DFT results

Cr₃SnN in P4̄m2 by r²SCAN => formation enthalpy -0.24 eV per atom
La₅Sn₂Bi in I4/mcm by r²SCAN => formation enthalpy -0.87 eV per atom
AgInSnTe4 in I-4 by optB88-vdW (remark: doubtful: it includes the strain energy of another functional's geometry) => formation enthalpy -0.18 eV per atom
Ti₃Co₂BeO in Fd3̄m by r²SCAN => formation enthalpy -1.05 eV per atom
CaCu₂GeSi in I4mm by r²SCAN => formation enthalpy -0.42 eV per atom
Sr₂IrPd₃As₄ in P4̄m2 by r²SCAN => formation enthalpy -0.75 eV per atom
Cu₄S₃Cl in Pmn2₁ by r²SCAN => formation enthalpy -0.37 eV per atom
Nb₃Mo₃Si₂ in R32 by r²SCAN => formation enthalpy -0.44 eV per atom